First-principles data

Calculations on copper aluminum titanium oxide (CuAlTi2O6) (R3, No. 146) with AM05+U (remark: doubtful) yield an electron effective mass m* of 3.70 m_0.
Calculations on LiCuZrI6 (P3) with r²SCAN+D4 yield an electron effective mass m* of 2.29 m_0.